Computed values

| Compound | Symmetry | Functional | Result |
|---|---|---|---|
| C26H32F2S2 | P-1 | HSE06 | calculated E_gap 2.98 eV |
| ludwigite-type Ni2GaO5B | - | r2SCAN+U | mass density 5.53 g/cm^3; decomposition energy ΔEd (compound minus competing phases) -22 meV per atom |
| orthorhombic chromium orthovanadate | - | r2SCAN+DMFT at 600 K | DMFT magnetic-ion character of the band-edge states (lesser of the two edge values, 0 if there is no gap or a broad band defines it) 26 % |
| Y2NaKCl8 | P2/m | r2SCAN+rVV10 | electric field gradient Vzz at K 1.32 ×10²¹ V/m²; asymmetry parameter of the electric field gradient at K 0.09; abs(CQ) for K 1.92 MHz; highest zero-field quadrupole resonance frequency of the K nuclei 0.962 MHz; electric field gradient Vzz at Na 0.83 ×10²¹ V/m²; asymmetry parameter of the electric field gradient at Na 0.63 |